MgMo2Pt3 (P4/mmm) / SevenNet-l3i5 (machine-learned potential) / lowest optical phonon at the zone centre (negative if imaginary): 56.57 cm⁻¹
Sr2Pt3AuIn4 (P-4m2, tetragonal) / r²SCAN / width of hyperbolic range: 0.00 eV / mean interband ε2 from 800 to 2500 nm: 41